Ce3Rb4S8 in R-3m by r2SCAN+rVV10 → E above hull 108 meV per atom, cohesive energy (E_coh) 4.50 eV per atom, ρ_calc 3.44 g/cm³
copper magnesium tin selenide (Cu2MgSnSe4) in I-4, (112) surface by r2SCAN (remark: may be polar) → surface energy 0.5 J m⁻²
NaAsS2 in P2_1/c by r2SCAN+D3 → a-axis length 5.764 angstrom, lattice constant b 11.269 angstrom, c lattice constant 5.551 angstrom, β 92.30 °
chalcopyrite magnesium germanium phosphide by r2SCAN → elastic stiffness C11 112 GPa, elastic stiffness C12 50.8 GPa, elastic stiffness C13 58.4 GPa, elastic stiffness C33 86.3 GPa, elastic stiffness C44 50.6 GPa, elastic stiffness C66 41.2 GPa